DFT results

crystal; space group; functional; α_c (300 K, MLIP) [ppm/°C]
Ti3Sn; Pm-3m; a learned potential, quasi-harmonic to first order, on a structure that the potential relaxed and DFT didn't; 9.4